DFT results

LDA predicts that UIr3B2 (P6/mmm) (remark: without LO-TO splitting) has a highest-frequency Γ mode without LO–TO splitting of 680 cm-1.